{"compound": "stannite Cu₂BeSnS₄", "method": "r²SCAN + SOC", "valence-band spin splitting Δ_v [meV]": 0.00, "VB spin-splitting coefficient α [eV Å]": 0.06, "conduction-band spin splitting [meV]": 2, "spin-splitting strength α in the conduction band [eV Å]": 0.27}
{"compound": "C₈H₁₄O₁₀S₂", "space_group": "P2₁", "method": "r²SCAN + SOC", "valence-band spin splitting Δ_v [meV]": 0.00, "conduction-band spin splitting [meV]": 0.00}
{"compound": "ordered Ta₀.₅Nb₀.₅IrGe", "space_group": "Pm", "method": "r²SCAN + SOC", "valence-band spin splitting Δ_v [meV]": 14, "VB spin-splitting coefficient α [eV Å]": 0.23, "conduction-band spin splitting [meV]": 0.00}
{"compound": "La₂HTe₂F", "space_group": "P-6m2", "method": "r²SCAN + SOC", "valence-band spin splitting Δ_v [meV]": 0.00, "conduction-band spin splitting [meV]": 0.00}
{"compound": "C₃H₈BrNPd", "space_group": "P2₁/c", "method": "r²SCAN + SOC", "valence-band spin splitting Δ_v [meV]": 0.00, "VB spin-splitting coefficient α [eV Å]": 0.00, "conduction-band spin splitting [meV]": 0.00, "spin-splitting strength α in the conduction band [eV Å]": 0.00}
{"compound": "C₃F₄", "space_group": "Pbcn", "method": "r²SCAN + SOC", "valence-band spin splitting Δ_v [meV]": 0.00, "VB spin-splitting coefficient α [eV Å]": 0.00, "conduction-band spin splitting [meV]": 0.00, "spin-splitting strength α in the conduction band [eV Å]": 0.00}
{"compound": "YAlSe₃", "space_group": "Cm", "method": "r²SCAN + SOC", "valence-band spin splitting Δ_v [meV]": 0.00, "VB spin-splitting coefficient α [eV Å]": 0.06, "conduction-band spin splitting [meV]": 3}
{"compound": "Rb2Zn3(P2O7)2", "space_group": "P21", "method": "r²SCAN + SOC", "valence-band spin splitting Δ_v [meV]": 1, "conduction-band spin splitting [meV]": 0.00}
{"compound": "BaY₂ZnO₅", "space_group": "Pnma", "method": "r²SCAN + SOC", "valence-band spin splitting Δ_v [meV]": 0.00, "VB spin-splitting coefficient α [eV Å]": 0.00, "conduction-band spin splitting [meV]": 0.00, "spin-splitting strength α in the conduction band [eV Å]": 0.00}
{"compound": "C₁₀H₁₀N₂O₄", "space_group": "P-1", "method": "r²SCAN + SOC", "valence-band spin splitting Δ_v [meV]": 0.00, "VB spin-splitting coefficient α [eV Å]": 0.00, "conduction-band spin splitting [meV]": 0.00, "spin-splitting strength α in the conduction band [eV Å]": 0.00}
{"compound": "BiGa₂O₂(AsO₄)", "space_group": "C2/c", "method": "r²SCAN + SOC", "valence-band spin splitting Δ_v [meV]": 0.00, "VB spin-splitting coefficient α [eV Å]": 0.00, "conduction-band spin splitting [meV]": 0.00, "spin-splitting strength α in the conduction band [eV Å]": 0.00}
{"compound": "K₂SiO₃", "space_group": "Cmce", "method": "r²SCAN + SOC", "valence-band spin splitting Δ_v [meV]": 0.00, "VB spin-splitting coefficient α [eV Å]": 0.00, "conduction-band spin splitting [meV]": 0.00, "spin-splitting strength α in the conduction band [eV Å]": 0.00}
{"compound": "Na₃AlH₆", "space_group": "Fm-3m", "method": "r²SCAN + SOC", "valence-band spin splitting Δ_v [meV]": 0.00, "VB spin-splitting coefficient α [eV Å]": 0.00, "conduction-band spin splitting [meV]": 0.00, "spin-splitting strength α in the conduction band [eV Å]": 0.00}
{"compound": "In₂Se₃", "space_group": "C2/m", "method": "r²SCAN + SOC", "valence-band spin splitting Δ_v [meV]": 0.00, "VB spin-splitting coefficient α [eV Å]": 0.00, "conduction-band spin splitting [meV]": 0.00, "spin-splitting strength α in the conduction band [eV Å]": 0.00}
{"compound": "Rb₂TeCl₂F₄", "space_group": "I4/mmm", "method": "r²SCAN + SOC", "valence-band spin splitting Δ_v [meV]": 0.00, "VB spin-splitting coefficient α [eV Å]": 0.00, "conduction-band spin splitting [meV]": 0.00, "spin-splitting strength α in the conduction band [eV Å]": 0.00}
{"compound": "Cs₂KNpO₅", "space_group": "Immm", "method": "r²SCAN + SOC", "valence-band spin splitting Δ_v [meV]": 0.00, "VB spin-splitting coefficient α [eV Å]": 0.00, "conduction-band spin splitting [meV]": 0.00, "spin-splitting strength α in the conduction band [eV Å]": 0.00}
{"compound": "Li₂Nb₄O₁₁", "space_group": "C2/m", "method": "r²SCAN + SOC", "valence-band spin splitting Δ_v [meV]": 0.00, "VB spin-splitting coefficient α [eV Å]": 0.00, "conduction-band spin splitting [meV]": 0.00, "spin-splitting strength α in the conduction band [eV Å]": 0.00}
{"compound": "KSbBr₆", "space_group": "P4₂/m", "method": "r²SCAN + SOC", "valence-band spin splitting Δ_v [meV]": 0.00, "VB spin-splitting coefficient α [eV Å]": 0.00, "conduction-band spin splitting [meV]": 0.00, "spin-splitting strength α in the conduction band [eV Å]": 0.00}
{"compound": "Ba2OBr2", "space_group": "Ibam", "method": "r²SCAN + SOC", "valence-band spin splitting Δ_v [meV]": 0.00, "VB spin-splitting coefficient α [eV Å]": 0.00, "conduction-band spin splitting [meV]": 0.00, "spin-splitting strength α in the conduction band [eV Å]": 0.00}
{"compound": "Na₅CuAs₂", "space_group": "P6₃/mmc", "method": "r²SCAN + SOC", "valence-band spin splitting Δ_v [meV]": 0.00, "VB spin-splitting coefficient α [eV Å]": 0.00, "conduction-band spin splitting [meV]": 0.00, "spin-splitting strength α in the conduction band [eV Å]": 0.00}
{"compound": "Pd₃V₂S₈", "space_group": "P-3m1", "method": "r²SCAN + SOC", "valence-band spin splitting Δ_v [meV]": 0.00, "VB spin-splitting coefficient α [eV Å]": 0.00, "conduction-band spin splitting [meV]": 0.00, "spin-splitting strength α in the conduction band [eV Å]": 0.00}
{"compound": "Cs2PdICl3", "space_group": "Amm2", "method": "r²SCAN + SOC", "valence-band spin splitting Δ_v [meV]": 0.00, "VB spin-splitting coefficient α [eV Å]": 0.05, "conduction-band spin splitting [meV]": 0.00, "spin-splitting strength α in the conduction band [eV Å]": 0.05}
{"compound": "SbH₄PO₄F₆", "space_group": "C2/c", "method": "r²SCAN + SOC", "valence-band spin splitting Δ_v [meV]": 0.00, "VB spin-splitting coefficient α [eV Å]": 0.00, "conduction-band spin splitting [meV]": 0.00, "spin-splitting strength α in the conduction band [eV Å]": 0.00}
{"compound": "BiCdSe2Br", "space_group": "Pnma", "method": "r²SCAN + SOC", "valence-band spin splitting Δ_v [meV]": 0.00, "VB spin-splitting coefficient α [eV Å]": 0.00, "conduction-band spin splitting [meV]": 0.00, "spin-splitting strength α in the conduction band [eV Å]": 0.00}
{"compound": "LaSiBO₅", "space_group": "P3₁21", "method": "r²SCAN + SOC", "valence-band spin splitting Δ_v [meV]": 0.00, "conduction-band spin splitting [meV]": 14}
{"compound": "CuScSnS₃", "space_group": "Cmcm", "method": "r²SCAN + SOC", "valence-band spin splitting Δ_v [meV]": 0.00, "VB spin-splitting coefficient α [eV Å]": 0.00, "conduction-band spin splitting [meV]": 0.00, "spin-splitting strength α in the conduction band [eV Å]": 0.00}
{"compound": "C₅H₈IN₃", "space_group": "P2₁/c", "method": "r²SCAN + SOC", "valence-band spin splitting Δ_v [meV]": 0.00, "VB spin-splitting coefficient α [eV Å]": 0.00, "conduction-band spin splitting [meV]": 0.00, "spin-splitting strength α in the conduction band [eV Å]": 0.00}
{"compound": "Zr₆AsCl₁₅", "space_group": "Im-3m", "method": "r²SCAN + SOC", "valence-band spin splitting Δ_v [meV]": 0.00, "VB spin-splitting coefficient α [eV Å]": 0.00, "conduction-band spin splitting [meV]": 0.00, "spin-splitting strength α in the conduction band [eV Å]": 0.00}
{"compound": "ordered Cs₀.₅K₀.₂₅Na₀.₂₅H", "space_group": "P2/m", "method": "r²SCAN + SOC", "valence-band spin splitting Δ_v [meV]": 0.00, "VB spin-splitting coefficient α [eV Å]": 0.00, "conduction-band spin splitting [meV]": 0.00, "spin-splitting strength α in the conduction band [eV Å]": 0.00}
{"compound": "AlNS₂Cl₄", "space_group": "Pnma", "method": "r²SCAN + SOC", "valence-band spin splitting Δ_v [meV]": 0.00, "VB spin-splitting coefficient α [eV Å]": 0.00, "conduction-band spin splitting [meV]": 0.00, "spin-splitting strength α in the conduction band [eV Å]": 0.00}
{"compound": "C16H16N4O4", "space_group": "P-1", "method": "r²SCAN + SOC", "valence-band spin splitting Δ_v [meV]": 0.00, "VB spin-splitting coefficient α [eV Å]": 0.00, "conduction-band spin splitting [meV]": 0.00, "spin-splitting strength α in the conduction band [eV Å]": 0.00}
{"compound": "Li₃AgH₄", "space_group": "Pmn2₁", "method": "r²SCAN + SOC", "valence-band spin splitting Δ_v [meV]": 8, "VB spin-splitting coefficient α [eV Å]": 0.10, "conduction-band spin splitting [meV]": 5}